Task: estimate the r²SCAN+U+rVV10 result for CsTlCuCl6 (space group C2).
Answer: hull distance 51 meV/atom, mass density 3.59 g cm⁻³ and formation energy with SOC -1.134 eV per atom